DFT results

[r²SCAN] MgNa2SnSSe3 (Cm), on the lattice of MgAg2SnSSe3: lowest optical-branch frequency at the BZ center (negative for an imaginary mode) = 43.63 cm-1
[r²SCAN+rVV10] Na3Ba2PaS6 (C2/m): E above hull = 25 meV per atom, E_coh per atom = 4.68 eV atom⁻¹, density = 4.00 g cm⁻³, formation enthalpy with spin-orbit coupling = -1.924 eV atom⁻¹
[r²SCAN] NiCo4S8 (F-43m): volume per atom = 15.6 Å^3/atom
[r²SCAN shifted to the HSE06 gap] CsNp(SO4)2 (#14): n_∞ = 1.65, high-frequency dielectric constant ε_∞ = 2.71, refractive index at 589 nm = 1.66, long-wavelength refractive-index anisotropy = 0.021, Δn(589 nm) = 0.021, Abbe number V_d = 70
[r²SCAN+U] Mg8Mn3O11 (R-3m): B_0 = 164 GPa
[r²SCAN] MgZr2N (#160): mean atoms-in-molecules (AIM) charge on Zr = 0.72 e
[r²SCAN+rVV10] Ag2ZnSiTe4 (#82): E above hull = 1 meV per atom, E_coh per atom = 3.05 eV atom⁻¹, density = 5.80 g cm⁻³, formation enthalpy with spin-orbit coupling = -0.188 eV atom⁻¹
[HLE17] MgCdZn4Se6 (#156): average electron effective mass = 0.17 m_e
[r²SCAN] MgMn2FeC (#123): resistivity–mean free path product along the worst axis = 25.6 ×10⁻¹⁶ Ω m²
[r²SCAN] CsNaAu (#139): resistivity–mean free path product along the worst axis = 96.7 ×10⁻¹⁶ Ω m²
[r²SCAN] IrF4 (#43), (0 1 0) face, 9.5-Å-thick slab: largest on-site spin moment = 1.421 Bohr magnetons
[r²SCAN+SOC] β-AgGaO2, electron carriers (remark: The undoped crystal's own electrons and holes change the coefficient by 10 μV/K or more up to 10¹⁸ per cm³ at 600 K and up to 10¹⁹ at 900 K, and the second set's often at heavier doping and lower temperature too. Those values hang on the gap, and on giving electrons and holes the same relaxation time. r2SCAN usually makes a gap too narrow. HSE06 gives these bands a gap of 1.78 eV): Seebeck coefficient at room temperature and a carrier concentration of 1e+18 cm⁻³ = -315 μV K⁻¹, Seebeck coefficient at room temperature and a carrier concentration of 1e+19 cm⁻³ = -138 μV K⁻¹, Seebeck coefficient at room temperature and a carrier concentration of 1e+20 cm⁻³ = -38 μV K⁻¹
[r²SCAN+SOC] BaPdF6 (R-3): spin-splitting energy ΔE (VB) = 0.00 meV, spin-splitting coefficient α_VB = 0.00 eV Å, energy separation of the spin-split conduction bands = 0.00 meV, CB spin-splitting coefficient α = 0.00 eV Å
[r²SCAN+rVV10] CaY2Sb2 (#127): N(E_F) with SOC = 0.25 per eV per atom
[r²SCAN+rVV10] Sc12Ir3Br16 (#2): stiffness coefficient c11 = 87.5 GPa, stiffness coefficient c12 = 8.5 GPa, stiffness coefficient c13 = 10.7 GPa, stiffness coefficient c22 = 21.9 GPa, stiffness coefficient c23 = 6.5 GPa, stiffness coefficient c33 = 23.6 GPa
[HSE] KCoUSe3 (#63): theoretical band gap = 1.72 eV
[r²SCAN+rVV10] non-crystalline Si0.57Mg0.37Ge0.06Ox (remark: a learned potential made the glass): density = 2.762 g cm⁻³, Young modulus = 81.295 GPa, avg. CN of cations = 4.242, bond length averaged over all bonds = 1.794 angstrom, formation energy = -2.876 eV atom⁻¹
[r²SCAN] Ba2Zn4In3Ga (#115): mean atoms-in-molecules (AIM) charge on Ba = 1.22 e, mean atoms-in-molecules (AIM) charge on Zn = -0.29 e, mean atoms-in-molecules (AIM) charge on In = -0.32 e, mean atoms-in-molecules (AIM) charge on Ga = -0.33 e
[GGA-PBEsol] Zn4SbPN6 (#8): B_0 = 163 GPa
[r²SCAN] α'-Sr2SiO4: volume per atom = 13.9 Å^3/atom
[PBEsol+DMFT at 600 K with a fixed double counting, paramagnetic] MgFe3Ni3P4 (#187), double counting: fixed, kelvin: 600: DMFT gap in the paramagnetic phase = 0.0 eV, DFT+DMFT mass enhancement factor = 1.70, DMFT Sommerfeld coefficient C_el/T per formula unit = 30.2 mJ/(mol K²), largest long-lived local moment along one axis in paramagnetic DMFT = 0.70 Bohr magnetons, maximum DMFT instantaneous local moment √⟨m_z²⟩ = 1.82 Bohr magnetons
[r²SCAN] non-crystalline indium-gallium-zinc-oxygen (14.3 at.% In, 14.3 at.% Ga, 14.3 at.% Zn and 57.1 at.% O), nitrogen incorporated on the oxygen site, site-averaged, electron reservoir at the VBM and atomic reservoirs of N2 and O2 molecules (remark: the same calculation in HSE06 failed its lab check; a learned potential made the glass): formation energy of the defect with charge +1 = 3.85 eV, formation energy of the defect with charge 0 = 4.57 eV, formation energy of the defect with charge -1 = 5.48 eV
[LDA] GaSbTeO6 (#149) (remark: doubtful: it relaxed to a cell whose proportions differ from the given one's by over 8%): theoretical lowest direct bandgap = 0.701 eV
[GGA-PBEsol] Ac2CrAlO6 (P4/mmm) (remark: not the ground state): directionally averaged hole effective mass (harmonic mean) = 1.699 m_e, Voigt–Reuss–Hill shear modulus = 124.2 GPa, Hill-averaged Young's modulus = 308.4 GPa, elastic stiffness coefficient c11 = 368.6 GPa, elastic stiffness coefficient c12 = 112.5 GPa, elastic stiffness coefficient c13 = 116.3 GPa